According to PET-OMAD-S (machine-learned potential), potassium lanthanum sulfide (space group R-3m) (under biaxial strain of +4.5% in the (0001) plane, other dimensions fixed) has a lowest optical phonon at the zone centre (negative if imaginary) of 66.94 cm⁻¹.
According to PET-OMat-S (machine-learned potential), NbHfC<sub>2</sub> (space group P4/mmm) has a lowest optical phonon at the zone centre (negative if imaginary) of 185.2 cm⁻¹.